Computed values

Formula & Space group & Method & net spin moment [μB per atom] \\
\hline
Sc2Ru3Co & R-3m & optB88-vdW & 0.09 \\